Computed values

r2SCAN+U gives Mg3FeO4 (space group P-1, No. 2) a magnetic moment per atom of 0.00 μ_B/atom.
r²SCAN gives Ru2NbAl (space group Fm-3m) a magnetic moment per atom of 0.00 μ_B/atom.
r²SCAN gives LiSc2BeC4 (space group Immm) a magnetic moment per atom of 0.00 μ_B/atom.
r²SCAN gives manganese chromate (space group Cmmm, No. 65) a magnetic moment per atom of 0.00 μ_B/atom. Measurements on Mn0.5Cr0.5O2 (alloy, orthorhombically distorted rutile, CaCl2 type, Pnnm) find a saturation moment per atom of 0.107 μB.
r2SCAN+rVV10 gives KB2F7 (space group C2) a magnetic moment per atom of 0.00 μ_B/atom.
rev-vdW-DF2 predicts that TlMoBr4 (space group C2, No. 5) has a magnetic moment per atom of 0.00 μ_B/atom.
GGA-PBE gives La2MgCo6 (space group I4_1/amd, No. 141) a magnetic moment per atom of 0.65 μ_B/atom.
r²SCAN predicts that TiReSi4 (space group P6_222, No. 180) has a magnetic moment per atom of 0.00 μ_B/atom.
r²SCAN predicts that Tl3ScF6 (space group Fm-3m, No. 225) has a magnetic moment per atom of 0.00 μ_B/atom.
r2SCAN+rVV10 predicts that Zr2CH2 (space group P-3m1) has a magnetic moment per atom of 0.00 μ_B/atom.
r²SCAN gives La4Pt2Au (space group I-42d, No. 122) a magnetic moment per atom of 0.00 μ_B/atom.
r2SCAN+rVV10 gives Na3NiGe3 (space group Cmcm, No. 63) a magnetic moment per atom of 0.00 μ_B/atom.